First-principles data

With r²SCAN, we obtain for Fe$_{3}$Pd$_{4}$Cu (space group P4/mmm) a number of electrons in occupied 3d states per Fe atom of 6.5, an occupied Fe 3d band center relative to the Fermi level of -3.30 eV, a number of electrons in occupied 4d states per Pd atom of 9.4, an occupied Pd 4d band center relative to the Fermi level of -3.35 eV, a number of electrons in occupied 3d states per Cu atom of 9.8 and an occupied Cu 3d band center relative to the Fermi level of -2.27 eV.
Calculations on Mn$_{6}$NiPt (space group P4/mmm) with r²SCAN yield a number of electrons in occupied 3d states per Mn atom of 5.6, an occupied Mn 3d band center relative to the Fermi level of -3.21 eV, a number of electrons in occupied 3d states per Ni atom of 8.9, an occupied Ni 3d band center relative to the Fermi level of -1.95 eV, a number of electrons in occupied 5d states per Pt atom of 9.1 and an occupied Pt 5d band center relative to the Fermi level of -4.01 eV.
With r²SCAN, we obtain for Hf$_{7}$Co$_{2}$Bi$_{2}$ (space group Imm2) a number of electrons in occupied 6p states per Bi atom of 3.6 and an occupied Bi 6p band center relative to the Fermi level of -3.46 eV.
With r²SCAN, we obtain for A15 Ti3Hg (space group Pm-3n) a number of electrons in occupied 3d states per Ti atom of 3.0, an occupied Ti 3d band center relative to the Fermi level of -1.12 eV, a number of electrons in occupied 5d states per Hg atom of 9.8 and an occupied Hg 5d band center relative to the Fermi level of -8.04 eV.
Calculations on LaNi$_{4}$Al$_{8}$ (space group I4/mmm) with r²SCAN yield a number of electrons in occupied 5d states per La atom of 2.8, an occupied La 5d band center relative to the Fermi level of -2.83 eV, a number of electrons in occupied 4f states per La atom of 0.2, an occupied La 4f band center relative to the Fermi level of -2.05 eV, a number of electrons in occupied 3d states per Ni atom of 8.9 and an occupied Ni 3d band center relative to the Fermi level of -2.26 eV.
Calculations on La$_{2}$ZrFe$_{9}$ (space group R-3m) with r²SCAN yield a number of electrons in occupied 5d states per La atom of 2.9, an occupied La 5d band center relative to the Fermi level of -2.29 eV, a number of electrons in occupied 4f states per La atom of 0.2, an occupied La 4f band center relative to the Fermi level of -1.59 eV, a number of electrons in occupied 4d states per Zr atom of 3.0 and an occupied Zr 4d band center relative to the Fermi level of -2.32 eV.
Calculations on Sr$_{2}$AlSn$_{3}$ (space group Cm) with r²SCAN yield a number of electrons in occupied 3p states per Al atom of 2.3, an occupied Al 3p band center relative to the Fermi level of -3.18 eV, a number of electrons in occupied 5s states per Sn atom of 1.6, an occupied Sn 5s band center relative to the Fermi level of -7.43 eV, a number of electrons in occupied 5p states per Sn atom of 3.1 and an occupied Sn 5p band center relative to the Fermi level of -2.68 eV.
With r²SCAN, we obtain for KTeOF3 (space group P21) a number of electrons in occupied 2p states per O atom of 5.0, a normalized first moment of the occupied O 2p projected density of states about the VBM of -0.81 eV, a number of electrons in occupied 2p states per F atom of 5.6 and a normalized first moment of the occupied F 2p projected density of states about the VBM of -2.88 eV.
With r²SCAN, we obtain for KFe$_{2}$Se$_{3}$ (space group Cmcm) a number of electrons in occupied 3p states per K atom of 6.0, a normalized first moment of the occupied K 3p projected density of states about the VBM of -13.92 eV, a number of electrons in occupied 3d states per Fe atom of 6.4, a normalized first moment of the occupied Fe 3d projected density of states about the VBM of -3.17 eV, a number of electrons in occupied 4p states per Se atom of 4.8 and a normalized first moment of the occupied Se 4p projected density of states about the VBM of -2.62 eV.
With r²SCAN, we obtain for MnCu$_{5}$ (space group C2/m) a number of electrons in occupied 3d states per Mn atom of 5.6, an occupied Mn 3d band center relative to the Fermi level of -3.21 eV, a number of electrons in occupied 3d states per Cu atom of 9.8 and an occupied Cu 3d band center relative to the Fermi level of -3.16 eV.
With r²SCAN, we obtain for Sc$_{3}$IrGa$_{2}$ (space group P4/mmm) a number of electrons in occupied 3d states per Sc atom of 1.9, an occupied Sc 3d band center relative to the Fermi level of -2.41 eV, a number of electrons in occupied 5d states per Ir atom of 8.1, an occupied Ir 5d band center relative to the Fermi level of -3.17 eV, a number of electrons in occupied 4s states per Ga atom of 1.2 and an occupied Ga 4s band center relative to the Fermi level of -6.77 eV.
Calculations on Cu$_{2}$NiTe$_{4}$ (space group Imma) with r²SCAN yield a number of electrons in occupied 5p states per Te atom of 4.4 and an occupied Te 5p band center relative to the Fermi level of -3.36 eV.